Calculated properties

According to r²SCAN+rVV10, PdGaO2 (R-3m) has a ΔHf of -1.48 eV atom⁻¹.
At the r2SCAN level, ZrMoSi2 (R-3m) shows a ρ × λ (directional average) of 15.71 10⁻¹⁶ Ω m², an in-plane ρ0 × λ (⊥ c) of 12.25 10⁻¹⁶ Ω m², a ρλ figure of merit for c-axis transport of 36.25 10⁻¹⁶ Ω m², a Poisson's ratio (Hill) of 0.336, a longitudinal sound velocity vl (polycrystalline) of 6.106 km s⁻¹ and an isotropic aggregate VS of 3.031 km s⁻¹.
At the r²SCAN+U level, RbNiFeF6 (Pmmm) shows a maximum local magnetic moment of 4.06 μB, a saturation magnetization of 0.00 T and a ferromagnetic stabilization energy relative to the lowest competing magnetic order of -98 meV per magnetic atom.
According to r²SCAN+D4, Ge4Te3I2 (Cm) has a ΔHf of -0.11 eV atom⁻¹.
According to r²SCAN+rVV10, ZrTiGe2Si2 (F222) has a density of states within about 0.2 eV of the Fermi energy of 0.324 states/eV per atom.
According to PBEsol, Pt5TlSb (P4/mmm) has an Allen–Dynes logarithmic average frequency of 8.2 meV and a λ⟨ω²⟩ of 17 meV².
At the LDA level, a (11-20)-oriented surface of NiAs-type CrTe (8.1 Å film) shows a magnetic moment per atom of 1.75 Bohr magnetons per atom.
At the MACE-MPA-0+D3(BJ) (machine-learned potential) level, a sheet of WSeTe (R3m) (4 layers) shows a cleavage energy Ecl of 0.69 J m-2.
According to PET-OMAD-S (machine-learned potential), ZrOs (Pm-3m) has a Hill shear modulus of 93.59 GPa, a VRH Young's modulus of 243.8 GPa, an elastic modulus C11 of 348.7 GPa, an elastic modulus C12 of 134.1 GPa, an elastic modulus C44 of 85.44 GPa and a Poisson's ratio (Hill) of 0.302.
According to r2SCAN, RhBe3 (P6_3/mmc) has a crystal density of 5.78 g/cc, a crystal binding energy relative to isolated atoms of 4.67 eV atom⁻¹ and a total DOS at the Fermi energy of 0.27 per eV per atom.
According to PBE, Na4ICl3 (Cmcm) has a modulus of elasticity in shear of 5 GPa and a Young's modulus of 13 GPa.
At the r²SCAN+U level, K2Fe2Sn3O10 (R3) shows a crystal density of 5.12 g/cc and a ΔE vs. competing phases of 99 meV atom⁻¹.